| formula | space group | case | theory | remark | result |
|---|---|---|---|---|---|
| C9H9CuIN3 | P-1 | - | r2SCAN+rVV10 | - | elastic constant (C44) 8.5 GPa; elastic constant (C55) 5.5 GPa; elastic constant (C66) 4.7 GPa; elastic constant (C14) 1.4 GPa; elastic constant (C15) -0.3 GPa; elastic constant (C16) 1.6 GPa |
| beta-CdP2 | - | S replacing P (S_P), Wyckoff position 8b at (0.02, 0.02, 0.63) | r2SCAN with HSE06 band edges | - | zero phonon line (hole capture at charge 0) 1.50 eV; relaxation energy (hole capture at charge 0) 0.75 eV; mean phonon energy (hole capture at charge 0) 18 meV; lower bound on the Huang Rhys factor (hole capture at charge 0) 41.2; classical barrier to nonradiative capture (hole capture at charge 0) 0.19 eV; emission peak if radiative (hole capture at charge 0) 0.75 eV |
| CeMo3(BO3)4 | R32 | - | r2SCAN+U | - | formation energy -2.6 eV per atom |
| MgHf5N6 | C2/m | - | r2SCAN | metallic, and in good metals electrons carry most of the heat | electronic thermal conductivity by Wiedemann Franz at 300 K 33 W/(m K); bulk over shear modulus 1.45; longitudinal sound speed 6.41 km/s; transverse sound speed 3.84 km/s; mean sound speed 4.25 km/s; Debye temperature 563 K; minimum lattice thermal conductivity 1.6 W/(m K) |
| Y2RhCu | Fm-3m | - | r2SCAN | - | volume 20 Å³ per atom |
| Hg2Mg4S2Te3Se | Cm | - | HSE06 | - | volume 29 Å³ per atom |
| Co6NiSn2Si2 | P3m1 | - | PBEsol | - | net magnetic moment 0.2 μB per atom |
| CaAgScCl6 | P-31c | - | r2SCAN+rVV10 | - | field gradient Vzz (Ag) 0.32 ×10²¹ V/m²; field gradient's asymmetry (Ag) 0.00; field gradient Vzz (Ca) 0.95 ×10²¹ V/m²; field gradient's asymmetry (Ca) 0.00; quadrupole coupling size (Ca) 0.937 MHz; highest NQR line (Ca) 0.201 MHz |
| Au2SeS | Cm | - | r2SCAN+rVV10 | - | energy above hull 4 meV/atom; cohesive energy 3.44 eV/atom; density 9.32 g/cm³; formation energy with spin-orbit coupling -0.082 eV/atom |
| PbUO4 | Pbcm | - | r2SCAN | - | mean electron effective mass 34.00 electron masses |
| CdAlCl4 | P-1 | - | r2SCAN+rVV10 | without LO-TO splitting | highest zone-center phonon frequency 533 cm⁻¹ |
| inverse spinel CuGa2O4 | Imma | - | HSE06 | - | sizes of the largest moments within atomic spheres (Cu) 0.76 μB; sizes of the largest moments within atomic spheres (O) 0.11 μB |
| rock salt YbTe | - | - | r2SCAN | - | formation energy -1.8 eV per atom |
| MnFeCl6 | C2/m | - | r2SCAN+U+rVV10 | - | computed least direct gap 0.85 eV |
| Sr5Ge2P6 (100) surface | Pbam | half a plane of Sr termination above P, from the bulk band edges | HSE06 | - | surface ionization energy 2.9 eV |
| BaCo2(PO4)2 | R-3 | 600 K | r2SCAN+U | - | frequency below which heat is carried in 100 nm grains (50%) 84 cm-1; frequency below which heat is carried in 100 nm grains (90%) 346 cm-1 |
| C13H13Cl4N2OSb | P-1 | - | r2SCAN+rVV10 | - | nearest neighbours (H–O) 0.97 Å; nearest neighbours (N–H) 1.05 Å; nearest neighbours (H–C) 1.08 Å; nearest neighbours (N–C) 1.32 Å; nearest neighbours (C–C) 1.36 Å; nearest neighbours (H–Cl) 2.14 Å |
| RbLiZnTe2 | I-4m2 | - | HSE06 | - | computed band gap 2.5 eV |
| AlB3PSb3 | Pm | - | r2SCAN | - | lattice constant a 6.070 Å; lattice constant b 3.550 Å; lattice constant c 7.130 Å; density 4.925 g/cm³; mean distance to the nearest neighbour 2.180 Å; mean distance from Sb to its 4 nearest neighbours 2.463 Å |
| MgHf2Zr2 | Cmcm | - | r2SCAN | - | resistivity times mean free path along worst axis 39.6 ×10⁻¹⁶ Ω m²; spin polarisation of current 8 % |
| Na3Cu3P2 | R-3m | - | HSE06 | - | computed band gap 1.0 eV |
| Zn4SSe3 | P3m1 | P = 4.5 GPa | PET-OMat-S (machine-learned potential) | - | lowest optical phonon at the zone centre (negative if imaginary) 40.65 cm⁻¹ |
| Zr2CoNi3Ge3 | Amm2 | - | r2SCAN | - | computed band gap 0.0 eV |
| amorphous Ta56Au35Ti9 | - | - | r2SCAN | a learned potential made the glass; some cells are partly ordered | density 16.0 g/cm³ |
| Cu2MgAlS4 | I-42m | - | HSE06 | - | computed band gap 0.0 eV |
| Ag2Au6Al | Immm | - | EAM (force field) | - | volume 17 Å³ per atom |
| Sc6AsO12 (21-34) surface | R-3 | ScO3 termination above Sc4AsO6 | r2SCAN | - | outer atoms move out from slab middle (Sc) -0.19 Å |
| Al0.74Si0.26OxNy glass (N/(N+O) = 0.11) | - | - | r2SCAN+rVV10 | a learned potential made the glass | density 3.00 g/cm³ |
| Nb2As | Pmma | - | r2SCAN | - | mean Bader charge (Nb) 0.71 e; mean Bader charge (As) -1.43 e |
| LiAl(CN2)2 | Pbcn | - | r2SCAN shifted to the HSE06 gap | - | onset of direct absorption at 1 per μm 5.33 eV; computed onset above band gap 0.49 eV; onset of direct absorption at 10 per μm 6.04 eV; direct absorption at 589 nm 0.00 per μm; efficiency of an ideal solar cell 0.5 μm thick by direct absorption 0.0 % |
| K2Sn2S5 | C2/c | 119Sn Mössbauer spectroscopy | r2SCAN+rVV10 | - | isomer shift against CaSnO3 or SnO2 (Sn) 1.23 mm/s; quadrupole splitting (Sn) 0.49 mm/s; field gradient Vzz (Sn) -5.72 ×10²¹ V/m²; field gradient's asymmetry (Sn) 0.46 |
| Na2Li4Ti4Te9 | P3m1 | double counting: fixed, bands: r2scan, kelvin: 600 | r2SCAN+DMFT at 600 K with a fixed double counting, paramagnetic | - | paramagnet's gap by DMFT 0.0 eV; paramagnet's largest lasting local moment along one axis by DMFT 1.13 μB; largest instantaneous local moment along one axis by DMFT 1.77 μB |